Bi3HfZr2 [Cmcm] by r2SCAN => ρ 10.89 g/cm^3, ΔE vs. competing phases -9 meV/atom, atomisation energy per atom 4.51 eV atom⁻¹, D(E_F) 0.57 per eV per atom
CdGeTe4Tl2 [I-42m] by r²SCAN+rVV10 => ρ 7.24 g/cm^3, ΔE vs. competing phases -14 meV/atom, atomisation energy per atom 2.84 eV atom⁻¹
LuBi3O6 [R3] by r²SCAN+rVV10 => ρ 9.75 g/cm^3, ΔE vs. competing phases 66 meV/atom, atomisation energy per atom 4.85 eV atom⁻¹
K2P2Ti [Ibam] by r2SCAN => ρ 2.13 g/cm^3, ΔE vs. competing phases -21 meV/atom, atomisation energy per atom 3.46 eV atom⁻¹